First-principles data

With r²SCAN, we obtain for ZrTaB2 in Amm2 an interband ε2 at 0.5 eV of 14, an interband ε2 at 0.75 eV of 14, an interband ε2 at 1 eV of 14, an interband ε2 at 1.25 eV of 16, an interband ε2 at 1.5 eV of 19 and an interband ε2 at 2 eV of 18.

With GGA-PBEsol, we obtain for CoAuAg2 in R3m (on the lattice of PtAuAg2) a density of states N(E) averaged over approximately EF ± 0.2 eV of 0.819 states/eV per atom, a mean Fermi speed of 3.848 10⁵ m/s, a spin polarisation near the Fermi level of -65.38 % and a maximum site-projected spin moment of 1.852 μB.

With HSE06 with spin–orbit coupling, we obtain for GeAs4Se7 in P-3m1 a S_undoped(600 K) with DOS scattering of -525 uV/K and a S_undoped(900 K) with DOS scattering of -336 uV/K.

Calculations on La5As4S in I4/m with r²SCAN yield a shear modulus G of 44 GPa and a Young's modulus of 110 GPa.

Calculations on Al on Si's site next to F on O's site in HfSiO4 in I41/amd with PBE0 (remark: Al_Si–F_O(-2) has rearranged away from the named sites; the host may rearrange around Al_Si–F_O(-2); the host may rearrange around F_O(-1)) yield a binding energy Eb ((Al(Si)-F(O))^{-2} from Al(Si)^{-1} + F(O)^{-1}, energy cost of separating the pair) of -0.73 eV.

With HSE, we obtain for Pd2IrTe2 in Ibam a calculated bandgap energy of 0.00 eV.

Calculations on S vacancy in zinc-blende ZnS in F-43m with HSE yield a total magnetization for charge state q = +2 of 0 μB, a total magnetization for charge state q = 0 of 0 μB, a total magnetization for charge state q = -1 of 1 μB and a total magnetization for charge state q = -2 of 0 μB.

Calculations on a (100)-oriented ScAlN2 surface in P4/nmm (12.3 Å film) with HSE yield a surface energy γ of 2.63 J m-2.

Calculations on InAlSTe in Pm with GGA-PBEsol yield a mean atomic volume of 25.5 A^3/atom.

With r2SCAN+rVV10, we obtain for TlAg2RhBr6 in R-3 a density of states effective mass for electrons of 2.0 m₀, an effective density of states at the conduction band edge at room temperature of 7.2e+19 cm^-3, an energy separation to the next conduction band of 0.17 eV, an effective mass of a hole (m*h) of 2.1 m₀, a density of states effective mass of holes of 4.9 m₀ and a valence band effective density of states Nv at room temperature of 2.7e+20 cm^-3.

With r²SCAN, we obtain for Sr2YO3 in Immm a net magnetic moment μ of 0.00 μB/atom.

Calculations on Li2TlAlSe2S2 in C2 with r2SCAN+rVV10 yield a mean atomic volume of 22.8 A^3/atom.

With r²SCAN, we obtain for a (11-20)-oriented Ba7CaIr2O12 surface in R32 (top layer 2 Ba, then 2 O) (remark: The ionisation energy lies outside the usual range, so it may be wrong) an averaged surface energy E_surf of 0.75 J m-2 and a mean tensile surface stress τ (in-plane average) of 0.8 N/m.

With HSE, we obtain for Na3InPa2Te6 in C2/m a calculated bandgap energy of 0.51 eV.

Calculations on Ca6AlCr3Si6O24 in C2/c with HSE yield a calculated direct gap Eg^dir of 5.35 eV.

With r2SCAN+rVV10, we obtain for K2ThBr4Cl2 in C2/m a density of states effective mass for electrons of 20 m₀, an effective density of states at the conduction band edge at room temperature of 2.2e+21 cm^-3, an energy separation to the next conduction band of 0.16 eV, an effective mass of a hole (m*h) of 2.1 m₀, a density of states effective mass of holes of 4.4 m₀ and a valence band effective density of states Nv at room temperature of 2.3e+20 cm^-3.